Computed values

GeWO$_{5}$ [P4/n]; r2SCAN+rVV10; volume of the conventional unit cell: 166.5 Å³; number of atoms in the cell: 14
CdHf [P4/nmm]; LDA; volume of the conventional unit cell (4 atoms): 78.91 Å³
CoMo$_{2}$S$_{4}$ [C2/m]; PBE; volume of the conventional unit cell: 213.3 Å³; number of formula units Z: 2
Ru$_{2}$SiB$_{2}$ [I4/mmm]; r2SCAN; volume of the conventional unit cell: 103.3 Å³; number of atoms in the cell: 10